Computed values

According to HSE06, HfZrAu2 intermetallic (space group P4mm) has a unit-cell volume (4 atoms) of 78.45 Å³.
At the AM05 level, yttrium zirconium gold germanide (YZrAu2Ge2) (space group P3m1) shows a unit-cell volume (Z = 1) of 114.9 Å³.